Pt4Cu2ZnAl in Cmmm, (001) surface
functional: r2SCAN meta-GGA
surface energy σ: 1.98 J m⁻²

YPd2Si in Pnma, (101) surface
functional: DFT (PBEsol)
surface energy σ: 1.52 J m⁻²

hexagonal Fe$_3$PW$_2$(10$\bar{1}$0) surface in P6$_3$/mmc, No. 194, film 12.3 angstroms in thickness
functional: DFT (PBEsol)
surface energy σ: 3.41 J m⁻²

SrPtSi in P213, (100) surface, ending in Si over Sr
functional: r2SCAN meta-GGA
surface energy σ: 1.27 J m⁻²

orthorhombic BNiTa(101) surface in Pnma, No. 62, treated as non-magnetic
functional: r2SCAN meta-GGA
surface energy σ: 3.63 J m⁻²

PbPr2Se4 in I-42d, (112) surface plane
functional: r2SCAN meta-GGA
surface energy σ: 0.50 J m⁻²

CoZnGa in Pmmm, (001) surface
functional: r2SCAN meta-GGA
surface energy σ: 1.35 J m⁻²

tetragonal MgS$_2$V(001) surface in P4/mmm, No. 123
functional: r2SCAN+rVV10
surface energy σ: 0.79 J m⁻²

rhombohedral O$_4$SrU(11$\bar{2}$0) surface, film 7.8 angstroms in thickness
functional: HSE06 hybrid DFT
surface energy σ: 0.77 J m⁻²

ScFe2 in Fd-3m, (331) surface
functional: r2SCAN meta-GGA
surface energy σ: 2.10 J m⁻²

α-B$_3$LaO$_6$(010) surface, outermost layer 2 B, subsurface 2 O
functional: r2SCAN meta-GGA
surface energy σ: 0.62 J m⁻²

monoclinic Lu$_2$Mo$_3$O$_{12}$(023) surface in C2/c, No. 15
functional: r2SCAN meta-GGA
surface energy σ: 0.63 J m⁻²

monoclinic PW$_2$(100) surface in P2$_1$/m, No. 11
functional: r2SCAN meta-GGA
surface energy σ: 2.30 J m⁻²